DFT results

With r2SCAN meta-GGA, we obtain for tetragonal ScMg2Ag3 (space group P4/mmm, #123) a reflectance dip wavelength of 400 nm and a reflectivity at the dip wavelength of 50 %.
With r2SCAN meta-GGA, we obtain for hexagonal Mg2Ni3P (space group P6_3/mmc, #194) a reflectance dip wavelength of 550 nm and a reflectivity at the dip wavelength of 45 %.
With r2SCAN meta-GGA, we obtain for tetragonal Y2AgGa2 (space group P4/mbm, #127) a reflectance dip wavelength of 510 nm and a reflectivity at the dip wavelength of 40 %.
Calculations on tetragonal Sr2ScPd4Ge3 (space group P-4m2, #115) with r2SCAN meta-GGA yield a reflectance dip wavelength of 520 nm and a reflectivity at the dip wavelength of 45 %.
Calculations on Ba6AuZn5 (space group Cmmm) with r2SCAN meta-GGA yield a reflectance dip wavelength of 650 nm and a reflectivity at the dip wavelength of 47 %.
Calculations on tetragonal Sc2Mg2Ag2AuTl (space group P-4m2, #115) with r2SCAN meta-GGA yield a reflectance dip wavelength of 540 nm and a reflectivity at the dip wavelength of 40 %.
Calculations on tetragonal TiCoNi2 (space group P4/mmm, #123) with r2SCAN meta-GGA yield a reflectance dip wavelength of 480 nm and a reflectivity at the dip wavelength of 63 %.
Calculations on rhombohedral CaYTe2 (space group R-3m, #166) with r2SCAN+rVV10 yield a reflectance dip wavelength of 690 nm and a reflectivity at the dip wavelength of 9 %.
With r2SCAN meta-GGA, we obtain for orthorhombic Sr3Au3Al2 (space group Cmcm, #63) a reflectance dip wavelength of 460 nm and a reflectivity at the dip wavelength of 52 %.
With r2SCAN meta-GGA, we obtain for tetragonal CaTi2Pd9 (space group P4/mmm, #123) a reflectance dip wavelength of 480 nm and a reflectivity at the dip wavelength of 54 %.
Calculations on tetragonal HoSe2 (space group P4/nmm, #129) with r2SCAN meta-GGA yield a reflectance dip wavelength of 470 nm and a reflectivity at the dip wavelength of 16 %.
With r2SCAN meta-GGA, we obtain for monoclinic YSc2HfN4 (space group P2/m, #10) a reflectance dip wavelength of 640 nm and a reflectivity at the dip wavelength of 1 %.
Calculations on Sc5HfRh6 (space group Cmmm) with r2SCAN meta-GGA yield a reflectance dip wavelength of 420 nm and a reflectivity at the dip wavelength of 29 %.
Calculations on orthorhombic SrSi6 (space group Cmcm, #63) with r2SCAN meta-GGA yield a reflectance dip wavelength of 610 nm and a reflectivity at the dip wavelength of 43 %.
Calculations on Hf3Au (space group Pm-3n) with r2SCAN meta-GGA yield a reflectance dip wavelength of 420 nm and a reflectivity at the dip wavelength of 50 %.
Calculations on tetragonal La2RuSe (space group P4mm, #99) with r2SCAN+rVV10 yield a reflectance dip wavelength of 460 nm and a reflectivity at the dip wavelength of 28 %.